[HSE06 hybrid DFT] BeCu2SnTe4 (space group I-42m): volume of the unit cell = 433.7 Å³, number of formula units Z = 2, volume per atom = 27.10 Å³
[r2SCAN meta-GGA] orthorhombic PdAu4SnAs2 (space group Immm): unit cell volume (Z = 2) = 309.2 Å³
[PET-MAD-S 1.6 (machine-learned potential)] Pb5S4Se (space group I4/mmm): unit cell volume = 546.4 Å³, number of formula units Z = 2, volume per atom = 27.32 Å³
[r2SCAN meta-GGA] orthorhombic VWSi2 (space group Immm): unit cell volume (48 atoms) = 650.9 Å³, volume per atom = 13.56 Å³